Computed values

LaNiGa5 (P4/mmm) by GGA-PBEsol → unit cell volume (7 atoms) 127.7 Å³